DFT results

[r²SCAN+rVV10] MoSi2O7 (#4): volume of the conventional unit cell = 1029 Å³, number of atoms in the cell = 80
[r²SCAN+U+rVV10] chromium oxybromide (#59): volume of the conventional unit cell = 104.4 Å³, number of formula units Z = 2, volume per atom = 17.40 Å³
[PBEsol] silver aluminate (#122): volume of the conventional unit cell = 200.9 Å³, number of formula units Z = 4
[MACE-MPA-0+D3(BJ) (machine-learned potential)] Mg2BaP2O8 (#147): volume of the conventional unit cell (Z = 1) = 201.4 Å³
[HSE06] Ni2Ru2Mo (#107): volume of the conventional unit cell = 125.5 Å³, number of atoms in the cell = 10
[r²SCAN-L] TcLiRb2O4 (#82): volume of the conventional unit cell = 265.2 Å³, number of atoms in the cell = 16, volume per atom = 16.57 Å³
[PBEsol] Pt4IrCo (#12): volume of the conventional unit cell = 171.0 Å³, number of atoms in the cell = 12, volume per atom = 14.25 Å³
[PBE] CuRb2F6 (#139): volume of the conventional unit cell = 328.7 Å³, number of atoms in the cell = 18
[r²SCAN] TiSrN2 (#14): volume of the conventional unit cell (Z = 4) = 256.8 Å³
[r²SCAN] NiPd2RuSi4 (#6): volume of the conventional unit cell (8 atoms) = 109.6 Å³, volume per atom = 13.70 Å³
[HSE06] TiW3C4 (#38): volume of the conventional unit cell (Z = 2) = 165.5 Å³
[HSEsol] Ga4Pb4GeS12 (#114): volume of the conventional unit cell = 974.4 Å³, number of formula units Z = 2
[r²SCAN] Pd3Te8 (#148): volume of the conventional unit cell (hexagonal axes, Z = 3) = 844.0 Å³
[revTPSS] Al7ZnBa2 (#115): volume of the conventional unit cell = 226.9 Å³, number of atoms in the cell = 10
[r²SCAN+rVV10] AgCuCdSnSe2S2 (P1): volume of the conventional unit cell (8 atoms) = 192.2 Å³
[r²SCAN+rVV10] Ba6SbI5 (#12): volume of the conventional unit cell = 1012 Å³, number of atoms in the cell = 24, volume per atom = 42.17 Å³
[MACE-MPA-0 (machine-learned potential)] TiZrSi2 (#25): volume of the conventional unit cell = 66.26 Å³, number of formula units Z = 1
[PET-MAD-S 1.6+D3(BJ) (machine-learned potential)] zirconium(IV) nitride (#220): volume of the conventional unit cell (28 atoms) = 430.8 Å³
[r²SCAN] IrHfSi5 (#123): volume of the conventional unit cell = 108.1 Å³, number of formula units Z = 1
[PET-MAD-S 1.6 (machine-learned potential)] barium zirconium sulfide (#140): volume of the conventional unit cell (Z = 4) = 501.1 Å³
[r²SCAN] Ta7Zn4Li5O24 (#146): volume of the conventional unit cell (hexagonal axes, Z = 3) = 1284 Å³, volume per atom = 10.70 Å³
[MACE-MPA-0 (machine-learned potential)] cadmium metasilicate (#221): volume of the conventional unit cell (5 atoms) = 47.10 Å³
[MACE-MPA-0 (machine-learned potential)] Ti3Hf4N7 (#166): volume of the conventional unit cell (hexagonal axes, Z = 3) = 454.2 Å³
[PBEsol] YBiO2F2 (P-4m2): volume of the conventional unit cell (Z = 1) = 83.15 Å³
[r²SCAN] FeCa2O3 (#164): volume of the conventional unit cell = 73.52 Å³, number of formula units Z = 1
[r²SCAN] CoZrO4 (P2/c): volume of the conventional unit cell = 119.9 Å³, number of atoms in the cell = 12, volume per atom = 9.990 Å³
[BEEF-vdW] Ga5AlN3P3 (#8): volume of the conventional unit cell = 389.9 Å³, number of formula units Z = 2, volume per atom = 16.25 Å³
[PBEsol] InGa3Zn2O8 (#166): volume of the conventional unit cell (hexagonal axes) = 459.2 Å³, number of formula units Z = 3
[HSE06] HgAg2GeS2Te2 (#5): volume of the conventional unit cell (Z = 2) = 436.8 Å³
[HSE03] Ge3Sn3C2 (#160): volume of the conventional unit cell (hexagonal axes) = 475.6 Å³, number of formula units Z = 3
[PET-OMat-S (machine-learned potential)] CdHgBa2O4 (#123): volume of the conventional unit cell = 174.0 Å³, number of formula units Z = 1, volume per atom = 21.75 Å³
[r²SCAN+U] CoLiCs2O4 (#70): volume of the conventional unit cell (64 atoms) = 1258 Å³, volume per atom = 19.66 Å³